Simulation summary

Crystal  Space group  Case  Method  Remark  Result
a-InGaZnO$_4$  -  As on the In site, arithmetic mean over sites  HSE06  this method missed its lab check; a learned potential made the glass; often inside a band  vertical level above valence band (charge +1 to 0) 2.90 eV; vertical level below conduction band (charge +1 to 0) -0.21 eV
cubic Ca(100)/orthorhombic InVO$_4$(011) interface  -  -  r²SCAN+rVV10 with HSE06 band edges  this method failed a lab check: a barrier's change between two metals on one substrate  electron barrier 0.488 eV; hole barrier 4.16 eV
Heusler Co2FeGe  Fm-3m  at 300 K  r2SCAN  -  frequency below which heat is carried (50%) 166 cm-1; frequency below which heat is carried (90%) 237 cm-1
cubic ScAl$_3$(100)/NaCl-type ThGe(100) interface  -  -  r²SCAN+rVV10  -  work of separation 2.00 J/m²; shortest distance across 2.52 Å; contact potential 0.526 eV
monoclinic Ag$_3$ReBr$_2$F$_6$  C2/m, no. 12  -  r2SCAN  -  electron density of states mass 7.3 m_e; effective density of conduction states at 300 K 4.9e+20 per cm³; distance to the next conduction band of its spin 0.84 eV; hole mass 4.0 m_e; hole density of states mass 4.1 m_e; effective density of valence states at 300 K 2.1e+20 per cm³
rhombohedral thallium iron rhodium oxide Tl$_2$FeRhO$_6$  R3, no. 146  -  HSE06  -  sizes of the largest moments within atomic spheres (Fe) 4.02 μB
c-BN  -  B-on-N antisite defect  HSE06  -  zero phonon line (electron capture at charge 0) 3.19 eV; relaxation energy (electron capture at charge 0) 1.11 eV; mean phonon energy (electron capture at charge 0) 113 meV; lower bound on the Huang Rhys factor (electron capture at charge 0) 9.8; classical barrier to nonradiative capture (electron capture at charge 0) 0.97 eV; emission peak if radiative (electron capture at charge 0) 2.08 eV
triclinic copper mercury tin oxide Cu$_2$Hg$_2$SnO$_5$  P1, no. 1  -  r²SCAN+rVV10  -  formation energy -0.94 eV per atom